{"formula": "BiLaSr", "sg": "Imm2", "xc": "DFT-PBEsol", "unit cell volume (12 atoms) [Å³]": 420.2}
{"formula": "BeCdS2", "sg": "I-42d", "xc": "DFT (r2SCAN)", "unit cell volume [Å³]": 304.8, "number of formula units Z": 4}
{"formula": "CdS", "sg": "R3m", "xc": "vdW-DF-cx", "cell volume (hexagonal axes) [Å³]": 602.2, "number of atoms in the cell": 24}
{"formula": "As2SO6", "sg": "C2/c", "xc": "DFT (r2SCAN)", "remark": "doubtful: two programs disagree under PBEsol", "cell volume V [Å³]": 497.0, "number of atoms in the cell": 36}
{"formula": "Sn3TiS7Te", "sg": "R3m", "xc": "DFT-PBE", "volume of the unit cell (hexagonal axes) [Å³]": 893.8, "number of atoms in the cell": 36}
{"formula": "Al2Au2SSe3", "sg": "C2", "xc": "DFT (r2SCAN)", "unit cell volume [Å³]": 378.3, "number of formula units Z": 2}
{"formula": "ordered K0.25Na0.75F", "sg": "Pm-3m", "xc": "PET-OMAD-S (machine-learned potential)", "unit cell volume (8 atoms) [Å³]": 116.3}
{"formula": "YPO4", "sg": "P6_222", "xc": "MACE-MPA-0 (machine-learned potential)", "cell volume V [Å³]": 372.6, "number of atoms in the cell": 18}
{"formula": "tetragonal VLaO4", "xc": "DFT-PBEsol", "unit cell volume [Å³]": 359.1, "number of atoms in the cell": 24}
{"formula": "BiAl18In17P36", "sg": "Pm", "xc": "r2SCANh", "unit cell volume (72 atoms) [Å³]": 1657, "volume per atom [Å³]": 23.01}
{"formula": "RhTaSb", "sg": "Pnma", "xc": "DFT-PBEsol", "volume of the unit cell (Z = 4) [Å³]": 205.9, "volume per atom [Å³]": 17.16}
{"formula": "ZnPdSc2", "sg": "Fm-3m", "xc": "WC", "conventional cell volume [Å³]": 284.2, "number of atoms in the cell": 16}
{"formula": "Li3GeAs3Te7", "sg": "P1", "xc": "DFT (r2SCAN)", "unit cell volume (Z = 1) [Å³]": 385.1}
{"formula": "MoTiN", "sg": "P4/mmm", "xc": "DFT-PBEsol", "volume of the unit cell (3 atoms) [Å³]": 35.22, "volume per atom [Å³]": 11.74}
{"formula": "Sn2GeSeTe2", "sg": "P3m1", "xc": "DFT-PBEsol", "volume of the unit cell [Å³]": 166.4, "number of atoms in the cell": 6}
{"formula": "V6ZnAu", "sg": "Pm-3", "xc": "hybrid DFT (HSE06)", "remark": "doubtful", "unit cell volume [Å³]": 110.5, "number of atoms in the cell": 8}